{"compound": "fct iron platinum", "method": "DFT (PBEsol)", "volume of the unit cell (2 atoms) [Å³]": 26.81}
{"compound": "CeMoO4Cl", "space_group": "Pc, #7", "method": "r2SCAN+D4", "volume of the unit cell [Å³]": 436.2, "number of atoms in the cell": 28, "volume per atom [Å³]": 15.58}
{"compound": "39R-silicon carbide", "method": "MACE-MPA-0 (machine-learned potential)", "volume of the unit cell (hexagonal axes, 78 atoms) [Å³]": 824.0}
{"compound": "RuRhZnSn", "space_group": "F-43m, #216", "method": "HSE06 hybrid DFT", "volume of the unit cell (16 atoms) [Å³]": 236.5}
{"compound": "GeAs2Te2Se2", "space_group": "R-3m, #166", "method": "r2SCAN+D4", "volume of the unit cell (hexagonal axes, 21 atoms) [Å³]": 532.1}
{"compound": "Ca2NiZn3Ge4", "space_group": "P-4m2, #115", "method": "r2SCAN meta-GGA", "volume of the unit cell [Å³]": 183.2, "number of atoms in the cell": 10, "volume per atom [Å³]": 18.32}
{"compound": "TlBiO2", "space_group": "C2/c, #15", "method": "r2SCAN+rVV10", "volume of the unit cell [Å³]": 326.7, "number of formula units Z": 4}
{"compound": "Er4(Te4O10)(SO4)4", "space_group": "P-1, #2", "method": "r2SCAN meta-GGA", "volume of the unit cell [Å³]": 562.4, "number of formula units Z": 1}
{"compound": "MnInBO5", "space_group": "C2/c, #15", "method": "r2SCAN+U", "volume of the unit cell (32 atoms) [Å³]": 302.1}
{"compound": "CuMn14S14I", "space_group": "I-4", "method": "HSE06 hybrid DFT", "volume of the unit cell (60 atoms) [Å³]": 1351, "volume per atom [Å³]": 22.52}
{"compound": "Ru3Ga2B2", "space_group": "Cmmm, #65", "method": "TM", "volume of the unit cell (Z = 2) [Å³]": 158.0}
{"compound": "CaAg2S2", "space_group": "P-3m1", "method": "PET-MAD-S 1.6 (machine-learned potential)", "volume of the unit cell (Z = 1) [Å³]": 104.3, "volume per atom [Å³]": 20.85}